First-principles data

With r2SCAN+rVV10, we obtain for B$_2$C$_8$N$_8$Zn (P-3m1) a V$_{zz}$ at the Zn nucleus of -0.48 ×10²¹ V/m², a Zn-site field-gradient asymmetry parameter of 0.00, an absolute value of the nuclear quadrupole coupling constant of zinc of 1.42 MHz, a maximum zinc nuclear quadrupole resonance (NQR) frequency of 0.427 MHz, a V$_{zz}$ at the B nucleus of -0.175 ×10²¹ V/m² and a B-site field-gradient asymmetry parameter of 0.00.
Calculations on K$_2$PaS$_6$U$_2$ (C2/m) with r2SCAN+rVV10 yield an electron DOS mass m$_{de}$ of 0.87 m_e, a N$_c$ at room temperature of 2e+19 per cm³, an energy distance to the next-lowest conduction band with the same spin orientation of 0.18 eV, an opposite-spin CB edge relative to the overall CB minimum of 0.49 eV, an effective mass of a hole (m*$_h$) of 12 m_e and a density of states effective mass of holes of 9.7 m_e.
With r2SCAN with HSE06 band edges, we obtain for Cu on Mg's site in Cu2MgSnS4 (I-42m) (in the growth that favours it most) an energy of defect formation with the Fermi level at the gap centre of 0.20 eV.
Calculations on ordered Hf$_{0.5}$Zr$_{0.5}$O$_2$ (P-4m2) with PBEsol yield an electron band mass of 0.81 m_e.
With r2SCAN+rVV10 with HSE06 band edges, we obtain for rhombohedral RbTmS$_2$ (0001) deposited on trigonal La$_2$O$_3$ (0001) (remark: 4f levels left out) a VBO (film relative to the substrate) of 4.14 eV and a CBO (film relative to the substrate) of 2.04 eV.
Calculations on AlPd$_2$Zn$_6$ (C2/m) with r2SCAN yield an average QTAIM charge of Pd of -0.95 e, an average QTAIM charge of Zn of 0.05 e and an average QTAIM charge of Al of 1.59 e.
Calculations on LaPuRb$_2$Te$_4$ (P2/m) with HSE06 yield a calculated smallest direct band-gap energy E$_g$,dir of 1.79 eV.
With r2SCAN, we obtain for Sn$_{13}$Zr$_{20}$ (P2/m) a d$_{NN}$(Zr–Sn) of 2.80 Å and a minimum Zr–Zr interatomic distance of 2.93 Å.
With PET-OMAD-S (machine-learned potential), we obtain for HgSnAsSb (I212121) a Hill shear modulus of 18.01 GPa, a VRH Young's modulus of 47.86 GPa, a Poisson's ratio from the Hill-averaged bulk and shear moduli of 0.329, a longitudinal sound velocity v$_l$ (polycrystalline) of 3.199 km/s, a transverse acoustic velocity v$_T$ in polycrystalline form of 1.617 km/s and an elastic Debye temperature θ$_D$ of 171.6 K.
Calculations on CeNaRbS$_3$ (P2$_1$/m) with HSE06 yield a calculated VBM–CBM gap of 2.21 eV.
Calculations on CdMoZr$_2$ (Fm-3m) with r2SCAN yield a bulk modulus K of 131 GPa.
With r2SCAN+rVV10 with HSE06 band edges, we obtain for P63mc ZnO(11-20) on P4/nmm SnO(001) a VBO (film relative to the substrate) of -1.64 eV and a CBO (film relative to the substrate) of 0.64 eV.
Calculations on BaKSb (F-43m) with r2SCAN-L yield an E$_f$ of -0.93 eV atom⁻¹.
With the Bethe-Salpeter equation (on r2SCAN's bands), we obtain for CuF$_2$K$_3$O$_2$ (Immm) an E$_b$^BSE (lowest singlet exciton) of 2.399 eV, an exciton singlet–triplet splitting of 627.9 meV, a polarization-maximized oscillator strength of the lowest bright excitonic transition of 1.5 per nm³, a total oscillator strength f$_{tot}$ of the first bright exciton of 0.51 per nm³, an energy difference ΔE between the first non-dark singlet state and the lowest singlet state of 1489 meV and a splitting between the lowest singlet and the lowest bright exciton of 1489 meV.
With r2SCAN with HSE06 band edges, we obtain for a gallium-on-indium antisite defect (GaIn) in ordered AgIn$_{0.5}$Ga$_{0.5}$S$_2$ (I-4) (in the growth limit that most favours this defect) an energy of defect formation with the Fermi level at the gap centre of 0.08 eV.
With r2SCAN+SOC, we obtain for Sr2PN (Cm) (remark: doubtful: the cell and its end members may not have kept one structure) an enthalpy of mixing ΔH$_{mix}$ from the C2/m end members SrN and SrP of 105.7 meV per atom.